According to r2SCAN+rVV10, harmonic, TlTeF<sub>5</sub> (Pnma) has a highest phonon by r2SCAN with dispersion forces of 598 cm⁻¹, a vibrational entropy at 298 K by r2SCAN with dispersion forces of 235.9 J/(mol K) and a frequency of the most imaginary phonon by r2SCAN with dispersion forces (negative, or 0 if there is none) of 0 cm⁻¹. According to r2SCAN, YNi<sub>9</sub>In<sub>2</sub> (P4/mbm) has an energy above hull of 4 meV/atom, a cohesive energy of 4.45 eV/atom, a states at Fermi level of 0.76 per eV per atom, an unenhanced Sommerfeld coefficient of 21.5 mJ/(mol K²) and a density of 8.75 g/cm³. According to r2SCAN, AgAl with 5/10 substitution of Al atoms by Ga has a volume change on forming from the elements of -3.80 %, a heat of formation of 0.00428 eV/atom and an energy above competing phases of 0.021 eV/atom. At the PBEsol+DMFT level, the CoNiCuAl<sub>3</sub>(110) surface (P4mm) (8.1 Å thick layer) shows an electronic heat capacity coefficient γ of 9.702 mJ/(mol K²).